DFT results

With PBEsol, we obtain for HfTaTi2O8 [No. 47] (remark: another spin order may be lower) a magnetic moment of 0.58 μB/formula unit.